{"formula": "A15 Mo3Pt", "sg": "Pm-3n", "xc": "r2SCAN", "conventional cell volume (Z = 2) [Å³]": 123.8, "volume per atom [Å³]": 15.48}
{"formula": "C2 Ge1 Hf3", "sg": "P63/mmc", "xc": "r2SCAN", "unit cell volume (Z = 2) [Å³]": 176.9, "volume per atom [Å³]": 14.74}
{"formula": "PtIrSi", "sg": "F-43m", "xc": "LDA", "volume of the conventional unit cell [Å³]": 176.3, "number of atoms in the cell": 12, "volume per atom [Å³]": 14.69}
{"formula": "Al3 Th1", "sg": "P63/mmc", "xc": "r2SCAN", "volume of the conventional unit cell [Å³]": 169.5, "number of formula units Z": 2, "volume per atom [Å³]": 21.19}
{"formula": "C1 Hf4 P5 Zr2", "sg": "Cm", "xc": "MACE-MPA-0 (machine-learned potential)", "conventional cell volume (24 atoms) [Å³]": 406.5, "volume per atom [Å³]": 16.94}
{"formula": "Na1 Sb1 Te2", "sg": "Cc", "xc": "r²SCAN+rVV10", "unit cell volume [Å³]": 519.8, "number of atoms in the cell": 16}
{"formula": "Er1 Rb2 Se4 Tb1", "sg": "P2/m", "xc": "r²SCAN+rVV10", "unit cell volume (Z = 1) [Å³]": 238.9}
{"formula": "Ag2 Cu1 Mg3 Y3", "sg": "P-62m", "xc": "r2SCAN", "cell volume V (Z = 1) [Å³]": 205.0}
{"formula": "Ga1 Rb1 S3", "sg": "P21/c", "xc": "r2SCAN", "cell volume V (Z = 4) [Å³]": 566.0, "volume per atom [Å³]": 28.30}
{"formula": "Bi1 Pd2 Y5", "sg": "I4/mcm", "xc": "r2SCAN", "conventional cell volume [Å³]": 841.3, "number of atoms in the cell": 32, "volume per atom [Å³]": 26.29}
{"formula": "In2 O5 Sn2", "sg": "P21/c", "xc": "r²SCAN+rVV10", "cell volume V (72 atoms) [Å³]": 1101}
{"formula": "IrCuAl2", "sg": "P-6m2", "xc": "r²SCAN+rVV10", "unit cell volume [Å³]": 54.93, "number of formula units Z": 1}
{"formula": "H2 K2 Pb1 S3", "sg": "Cm", "xc": "r²SCAN+rVV10", "unit cell volume [Å³]": 371.0, "number of formula units Z": 2, "volume per atom [Å³]": 23.19}
{"formula": "Ca2 Ni3 Zn14", "sg": "R-3m", "xc": "r2SCAN", "unit cell volume (hexagonal axes) [Å³]": 849.9, "number of formula units Z": 3}
{"formula": "As1 Co2 Ge1", "sg": "P-6m2", "xc": "r2SCAN", "unit-cell volume [Å³]": 54.72, "number of atoms in the cell": 4, "volume per atom [Å³]": 13.68}
{"formula": "Ge1 Hf2 Ir1", "sg": "Cmc21", "xc": "PBE", "unit-cell volume [Å³]": 598.7, "number of formula units Z": 8, "volume per atom [Å³]": 18.71}
{"formula": "Ti3Zr3VBi2", "sg": "P-62m", "xc": "PBEsol", "unit cell volume [Å³]": 181.6, "number of atoms in the cell": 9, "volume per atom [Å³]": 20.18}
{"formula": "Hg1 Mn6 O13", "sg": "P-1", "xc": "r²SCAN+U", "cell volume V (Z = 2) [Å³]": 492.0, "volume per atom [Å³]": 12.30}
{"formula": "Cd5 Se2 Te5 Zn2", "sg": "R3m", "xc": "r2SCAN", "volume of the unit cell (hexagonal axes, Z = 3) [Å³]": 1323}
{"formula": "Cr2 Mn2 Ni1 O8", "sg": "C2/m", "xc": "r2SCAN", "conventional cell volume [Å³]": 254.0, "number of formula units Z": 2, "volume per atom [Å³]": 9.770}
{"formula": "Ag6 Cu8 Ni1 Pt1", "sg": "Pm", "xc": "PET-OMAD-S (machine-learned potential)", "volume of the conventional unit cell [Å³]": 218.1, "number of atoms in the cell": 16}
{"formula": "NiTe2 (nickel ditelluride)", "sg": "Pnnm", "xc": "PET-OMat-S (machine-learned potential)", "unit cell volume [Å³]": 136.3, "number of atoms in the cell": 6}
{"formula": "schafarzikite (FeSb2O4)", "xc": "r²SCAN0", "conventional cell volume (28 atoms) [Å³]": 437.9}
{"formula": "Hf1 O8 Pb3", "sg": "P2", "xc": "r2SCAN", "cell volume [Å³]": 159.6, "number of formula units Z": 1}
{"formula": "WZ indium arsenide", "xc": "rMS-RPBEl", "conventional cell volume [Å³]": 116.8, "number of atoms in the cell": 4}
{"formula": "Cd3TeO6", "sg": "P21/c", "xc": "PET-MAD-S 1.6 (machine-learned potential)", "unit-cell volume (Z = 2) [Å³]": 250.9, "volume per atom [Å³]": 12.55}
{"formula": "anti-La2O3-type Mg3Sb2", "xc": "PBEsol", "unit-cell volume [Å³]": 129.1, "number of atoms in the cell": 5}
{"formula": "Au1 H2 Y1", "sg": "P3m1", "xc": "PBE", "conventional cell volume [Å³]": 58.32, "number of formula units Z": 1}
{"formula": "cubic perovskite cesium magnesium fluoride", "xc": "PBE0", "volume of the unit cell [Å³]": 74.50, "number of atoms in the cell": 5}
{"formula": "Ca1 La1 Si4", "sg": "I-4m2", "xc": "r²SCAN+SOC", "unit cell volume [Å³]": 257.3, "number of atoms in the cell": 12}
{"formula": "Co1 Sc1 Zn1 Zr1", "sg": "P4mm", "xc": "r2SCAN", "volume of the conventional unit cell (Z = 1) [Å³]": 69.37}
{"formula": "Al5 As1 In2 P6", "sg": "R3m", "xc": "r2SCAN", "volume of the conventional unit cell (hexagonal axes, 42 atoms) [Å³]": 933.7}